First-principles data

Cr1 Na4 Sc3 Te8 [R-3m, #166]
functional: r2SCAN+rVV10
distance to the convex hull: 20 meV/atom
cohesive energy of the solid: 3.79 eV/atom
theoretical density: 4.84 g/cm³
formation enthalpy with spin-orbit coupling: -1.218 eV/atom